First-principles data

DFT-LDA predicts that Zr2Sn in I4/mcm has a volume of the unit cell (Z = 4) of 259.2 Å³.

r²SCAN gives CuTl₂NaF₈ in P1̄, #2 a volume of the unit cell (12 atoms) of 165.4 Å³.

MACE-MPA-0 (machine-learned potential) predicts that CoFe₃Y₂B₄ in C222, #21 has a volume of the unit cell (Z = 2) of 245.5 Å³.

r²SCAN gives Ga₃Rh₃Ge₄ in Im3̄m, #229 a volume of the unit cell of 653.6 Å³ and a number of formula units Z of 4.

r²SCAN+D4 predicts that rhombohedral molybdenum disulphide has a volume of the unit cell (hexagonal axes, 9 atoms) of 163.1 Å³.

r²SCAN+U predicts that Fe₁₅O₁₆ in P1, #1 has a volume of the unit cell (31 atoms) of 330.2 Å³.

r²SCAN gives NbTaGa₂O₈ in Cm, #8 a volume of the unit cell of 298.4 Å³ and a number of formula units Z of 2.

vdW-DF2 gives Li₅K₃S₄ in P4̄3m, #215 a volume of the unit cell of 290.9 Å³, a number of atoms in the cell of 12 and a volume per atom of 24.24 Å³.

optB88-vdW gives TaHf₃S₅Te₃ in P3m1, #156 a volume of the unit cell of 297.7 Å³ and a number of atoms in the cell of 12.

EAM (force field) predicts that AgCuAl in P3m1 has a volume of the unit cell of 46.09 Å³ and a number of atoms in the cell of 3.

r²SCAN+rVV10 gives Cr₂Ge₃O₁₂ in P2₁/c, #14 a volume of the unit cell of 330.8 Å³, a number of formula units Z of 2 and a volume per atom of 9.730 Å³.

GFN1-xTB (tight binding) gives W₇Ru in Im3̄m, #229 a volume of the unit cell (Z = 2) of 269.0 Å³.

r²SCAN predicts that PtLi₂Ge in F4̄3m, #216 has a volume of the unit cell (Z = 4) of 216.8 Å³.

GGA-PBE gives TaInSn₂O₆ in P4/mmm, #123 a volume of the unit cell of 140.6 Å³, a number of formula units Z of 1 and a volume per atom of 14.06 Å³.

r²SCAN predicts that Sn₂Si in P6₃/mcm, #193 has a volume of the unit cell of 707.8 Å³ and a number of formula units Z of 8.

PET-OMat-S (machine-learned potential) predicts that Cu₇Pt₃ in C2/m, #12 has a volume of the unit cell of 261.0 Å³, a number of atoms in the cell of 20 and a volume per atom of 13.05 Å³.

HSE predicts that AlIn₅As₆ in Pm, #6 has a volume of the unit cell (Z = 1) of 328.7 Å³.

PET-OMAD-S (machine-learned potential) predicts that Mg2ZnO3 in P-6m2 has a volume of the unit cell (12 atoms) of 134.0 Å³.

DFT-LDA gives c-zirconium dioxide a volume of the unit cell of 128.3 Å³ and a number of formula units Z of 4.

r²SCAN+rVV10 predicts that VCsF₃ in P6₃/mmc, #194 has a volume of the unit cell of 174.1 Å³, a number of atoms in the cell of 10 and a volume per atom of 17.41 Å³.

GFN1-xTB (tight binding) gives Rh (rhodium metal) in R3̄m, #166 a volume of the unit cell (hexagonal axes, 9 atoms) of 128.9 Å³.

PET-MAD-S 1.6 (machine-learned potential) predicts that Cu₂SrBaS₂F₂ in P4mm, #99 has a volume of the unit cell (8 atoms) of 142.7 Å³.

rVV10 predicts that 2H-vanadium ditelluride in P6₃/mmc, #194 has a volume of the unit cell (Z = 2) of 160.6 Å³.

HSE gives LaYI2Cl4 in R32 a volume of the unit cell (hexagonal axes, 72 atoms) of 3319 Å³.